SevenNet-l3i5 (machine-learned potential) run on BaB₃C₅ (space group #38) finished: cell volume = 252.5 Å³, number of formula units Z = 2
GGA-PBE run on antifluorite K₂Te finished: volume of the conventional unit cell (12 atoms) = 557.7 Å³
PBE+D3 run on wurtzite InSb (space group P63mc) finished: unit cell volume (Z = 2) = 140.6 Å³, volume per atom = 35.15 Å³
HSE run on BaC₂ (space group #12) finished: unit-cell volume (Z = 4) = 279.4 Å³